When TaW₂O₇F₂ in #5 is calculated with r2SCAN meta-GGA, the unit cell volume is 344.4 Å³ and the number of formula units Z is 2.
When YCoCuGe₂ in #119 is calculated with r2SCAN meta-GGA, the unit cell volume is 164.0 Å³ and the number of atoms in the cell is 10.
We ran DFT (PBEsol) on alpha-KHF₂ and found that its unit cell volume (Z = 4) is 213.1 Å³ and its volume per atom is 13.32 Å³.
When HfWO₅ in #31 is calculated with DFT (PBE), the unit cell volume is 204.2 Å³ and the number of formula units Z is 2.
When CsSr₂AsI₂ in #187 is calculated with PET-OMAD-S (machine-learned potential), the unit cell volume is 235.5 Å³, the number of formula units Z is 1 and the volume per atom is 39.25 Å³.
When Hf2CS2 in P-3m1 is calculated with r²SCAN+rVV10, the unit cell volume is 89.55 Å³, the number of atoms in the cell is 5 and the volume per atom is 17.91 Å³.
When alpha-MoB₂ in #191 is calculated with DFT (PBEsol), the unit cell volume is 25.87 Å³, the number of atoms in the cell is 3 and the volume per atom is 8.624 Å³.
We ran DFT (PBEsol) on SrAu₂O₄ in #88 and found that its unit cell volume is 393.6 Å³, its number of atoms in the cell is 28 and its volume per atom is 14.06 Å³.